- Sr$_{3}$Pt$_{4}$Ga$_{4}$ in Immm: r²SCAN E_above_hull 21 meV per atom, cohesive energy E$_{c}$ 4.49 eV per atom, density of states at the Fermi level 0.50 per eV per atom, bare Sommerfeld coefficient 13.0 mJ/(mol K²), D$_{calc}$ 8.97 g/cc, formation energy E$_{f}$ calculated with spin–orbit coupling (SOC) -0.880 eV per atom
- Rh3Co4 in R-3m, (11-20) surface, 3.9 Å film: PBEsol+DMFT coefficient of the T-linear term in the electronic heat capacity 180.39 mJ/(mol K²)
- Nd$_{4}$S$_{3}$Br$_{6}$ in C2/c: r2SCAN+rVV10 C$_{v}$(50 K) 138 J/(mol K), C$_{v}$(100 K) 234 J/(mol K), C$_{v}$(200 K) 294 J/(mol K), C$_{v}$(298 K) 309 J/(mol K), C$_{v}$(600 K) 321 J/(mol K), C$_{v}$(1000 K) 322 J/(mol K)
- MoRuSi in Pnma: r²SCAN E_above_hull 55 meV per atom, cohesive energy E$_{c}$ 5.93 eV per atom, density of states at the Fermi level 0.50 per eV per atom, bare Sommerfeld coefficient 3.51 mJ/(mol K²), D$_{calc}$ 8.94 g/cc
- Ba$_{6}$AgP in P$\bar{3}$1c: r²SCAN E_above_hull 41 meV per atom, cohesive energy E$_{c}$ 2.73 eV per atom, density of states at the Fermi level 0.65 per eV per atom, bare Sommerfeld coefficient 12.32 mJ/(mol K²), D$_{calc}$ 3.66 g/cc
- BaCu$_{3}$Pd$_{4}$O$_{12}$ in Im$\bar{3}$: r²SCAN E_above_hull 33 meV per atom, cohesive energy E$_{c}$ 4.04 eV per atom, density of states at the Fermi level 0.38 per eV per atom, bare Sommerfeld coefficient 17.8 mJ/(mol K²), D$_{calc}$ 7.30 g/cc
- Ba2AlBi2 in Ibam: r2SCAN+rVV10 E_above_hull 117 meV per atom, cohesive energy E$_{c}$ 3.46 eV per atom, density of states at the Fermi level 0.52 per eV per atom, bare Sommerfeld coefficient 6.10 mJ/(mol K²), D$_{calc}$ 6.27 g/cc, formation energy E$_{f}$ calculated with spin–orbit coupling (SOC) -0.782 eV per atom
- Ca$_{6}$S$_{5}$ in C2/m: r2SCAN+rVV10 C$_{v}$(50 K) 47 J/(mol K), C$_{v}$(100 K) 148 J/(mol K), C$_{v}$(200 K) 231 J/(mol K), C$_{v}$(298 K) 253 J/(mol K), C$_{v}$(600 K) 268 J/(mol K), C$_{v}$(1000 K) 273 J/(mol K)
- Ti$_{6}$GaC in R$\bar{3}$: r²SCAN E_above_hull 94 meV per atom, cohesive energy E$_{c}$ 5.20 eV per atom, density of states at the Fermi level 0.65 per eV per atom, bare Sommerfeld coefficient 12.24 mJ/(mol K²), D$_{calc}$ 4.93 g/cc
- NaMg(SO$_{4}$)$_{2}$ in P$\bar{3}$m1: r²SCAN E_above_hull 96 meV per atom, cohesive energy E$_{c}$ 4.39 eV per atom, density of states at the Fermi level 0.50 per eV per atom, bare Sommerfeld coefficient 14.2 mJ/(mol K²), D$_{calc}$ 2.61 g/cc
- amorphous Si53B47 oxynitride with 46% N: r2SCAN+rVV10 (remark: a learned potential made the glass) vibrational contribution to the entropy at 300 K 1.35 k_B per atom, zero-point energy 121 meV per atom
- HfPd5Ag2 in I4/mmm: r²SCAN E_above_hull 0.0 meV per atom, cohesive energy E$_{c}$ 4.57 eV per atom, density of states at the Fermi level 0.32 per eV per atom, bare Sommerfeld coefficient 6.08 mJ/(mol K²), D$_{calc}$ 12.05 g/cc, formation energy E$_{f}$ calculated with spin–orbit coupling (SOC) -0.491 eV per atom